Calculated properties

compound, space group, functional, optical reflectivity R at 450 nm [%], optical reflectivity R at 550 nm [%], optical reflectivity R at 633 nm [%], optical reflectivity R at 650 nm [%]
AlGa₄Zn₃Sr₂, P-4m2, r²SCAN, 54, 56, 54, 53
Al₃ZnZr₁₂, P4/mmm, r²SCAN, 56, 56, 56, 57